Calculated properties

compound, symmetry, case, functional, remark, result
SiAs₄Te₇, #164, holes in the valence band, r2SCAN with spin–orbit coupling, "The undoped crystal's own electrons and holes change the coefficient by 10 μV/K or more up to 10¹⁹ per cm³ at 300 K, up to 10²⁰ at 600 K and up to 10²⁰ at 900 K, and the second set's often at heavier doping and lower temperature too. Those values, of which some even have their sign reversed, hang on the gap, and on giving electrons and holes the same relaxation time. r2SCAN usually makes a gap too narrow. HSE06 gives these bands a gap of 0.17 eV", thermoelectric power at 900 K and a carrier density of 1e+21 cm⁻³ 52 uV/K
Cd₂GeAs₄, #62, holes in the valence band, r2SCAN with spin–orbit coupling, "The undoped crystal's own electrons and holes change the coefficient by 10 μV/K or more up to 10¹⁸ per cm³ at 600 K and up to 10¹⁹ at 900 K, and the second set's often at heavier doping and lower temperature too. Those values, of which some even have their sign reversed, hang on the gap, and on giving electrons and holes the same relaxation time. r2SCAN usually makes a gap too narrow. HSE06 gives these bands a gap of 0.66 eV", thermoelectric power at 900 K and a carrier density of 1e+18 cm⁻³ -114 uV/K; thermoelectric power at 900 K and a carrier density of 1e+19 cm⁻³ 185 uV/K; thermoelectric power at 900 K and a carrier density of 1e+20 cm⁻³ 217 uV/K; thermoelectric power at 900 K and a carrier density of 1e+21 cm⁻³ 94 uV/K
ZnBeS2, Pna21, electrons, r2SCAN with spin–orbit coupling, -, thermoelectric power at 900 K and a carrier density of 1e+18 cm⁻³ -744 uV/K; thermoelectric power at 900 K and a carrier density of 1e+19 cm⁻³ -546 uV/K; thermoelectric power at 900 K and a carrier density of 1e+20 cm⁻³ -349 uV/K; thermoelectric power at 900 K and a carrier density of 1e+21 cm⁻³ -163 uV/K
La₂YSbO₇, #74, holes in the valence band, r2SCAN with spin–orbit coupling, -, thermoelectric power at 900 K and a carrier density of 1e+18 cm⁻³ 708 uV/K; thermoelectric power at 900 K and a carrier density of 1e+19 cm⁻³ 510 uV/K; thermoelectric power at 900 K and a carrier density of 1e+20 cm⁻³ 313 uV/K; thermoelectric power at 900 K and a carrier density of 1e+21 cm⁻³ 128 uV/K
InMoO₄F, #12, n-type conduction, r2SCAN with spin–orbit coupling, -, thermoelectric power at 900 K and a carrier density of 1e+18 cm⁻³ -776 uV/K; thermoelectric power at 900 K and a carrier density of 1e+19 cm⁻³ -578 uV/K; thermoelectric power at 900 K and a carrier density of 1e+20 cm⁻³ -379 uV/K; thermoelectric power at 900 K and a carrier density of 1e+21 cm⁻³ -177 uV/K
WMo₂Te₆ (tungsten molybdenum telluride), #156, holes in the valence band, r2SCAN with spin–orbit coupling, "The undoped crystal's own electrons and holes change the coefficient by 10 μV/K or more up to 10¹⁸ per cm³ at 600 K and up to 10¹⁹ at 900 K, and the second set's often at heavier doping and lower temperature too. Those values hang on the gap, and on giving electrons and holes the same relaxation time. r2SCAN usually makes a gap too narrow. HSE06 gives these bands a gap of 0.87 eV", thermoelectric power at 900 K and a carrier density of 1e+18 cm⁻³ 70 uV/K; thermoelectric power at 900 K and a carrier density of 1e+19 cm⁻³ 308 uV/K; thermoelectric power at 900 K and a carrier density of 1e+20 cm⁻³ 193 uV/K; thermoelectric power at 900 K and a carrier density of 1e+21 cm⁻³ 129 uV/K
monoclinic lithium metatitanate, -, holes in the valence band, HSE06 with spin–orbit coupling, -, thermoelectric power at 900 K and a carrier density of 1e+18 cm⁻³ 840 uV/K; thermoelectric power at 900 K and a carrier density of 1e+19 cm⁻³ 642 uV/K; thermoelectric power at 900 K and a carrier density of 1e+20 cm⁻³ 444 uV/K; thermoelectric power at 900 K and a carrier density of 1e+21 cm⁻³ 250 uV/K
As₈Te₉, #166, n-type conduction, HSE06 with spin–orbit coupling, -, thermoelectric power at 900 K and a carrier density of 1e+18 cm⁻³ -42 uV/K; thermoelectric power at 900 K and a carrier density of 1e+19 cm⁻³ -50 uV/K; thermoelectric power at 900 K and a carrier density of 1e+20 cm⁻³ -103 uV/K
Ca₅Mo₂N₇ (calcium molybdenum nitride), #2, n-type conduction, r2SCAN with spin–orbit coupling, -, thermoelectric power at 900 K and a carrier density of 1e+18 cm⁻³ -740 uV/K; thermoelectric power at 900 K and a carrier density of 1e+19 cm⁻³ -548 uV/K; thermoelectric power at 900 K and a carrier density of 1e+20 cm⁻³ -350 uV/K; thermoelectric power at 900 K and a carrier density of 1e+21 cm⁻³ -158 uV/K
BaMg₂Se₃ (barium magnesium selenide), #71, holes in the valence band, r2SCAN with spin–orbit coupling, -, thermoelectric power at 900 K and a carrier density of 1e+18 cm⁻³ 623 uV/K; thermoelectric power at 900 K and a carrier density of 1e+19 cm⁻³ 427 uV/K; thermoelectric power at 900 K and a carrier density of 1e+20 cm⁻³ 252 uV/K; thermoelectric power at 900 K and a carrier density of 1e+21 cm⁻³ 160 uV/K
Na2ZnSi2O6, Fdd2, holes, HSE06 with spin–orbit coupling, "The holes are so heavy that they may hop rather than move in bands, which the calculation assumes", thermoelectric power at 900 K and a carrier density of 1e+18 cm⁻³ 893 uV/K; thermoelectric power at 900 K and a carrier density of 1e+19 cm⁻³ 695 uV/K; thermoelectric power at 900 K and a carrier density of 1e+20 cm⁻³ 496 uV/K; thermoelectric power at 900 K and a carrier density of 1e+21 cm⁻³ 297 uV/K
perovskite strontium stannate, #62, n-type conduction, HSE06 with spin–orbit coupling, -, thermoelectric power at 900 K and a carrier density of 1e+18 cm⁻³ -497 uV/K; thermoelectric power at 900 K and a carrier density of 1e+19 cm⁻³ -301 uV/K; thermoelectric power at 900 K and a carrier density of 1e+20 cm⁻³ -126 uV/K